{"compound": "NaNbS2", "space_group": "P63/mmc", "method": "G₀W₀@r²SCAN, with spin-orbit coupling where it matters, at 300 K", "conduction-band density of states mass from G₀W₀ [m0]": 2.26}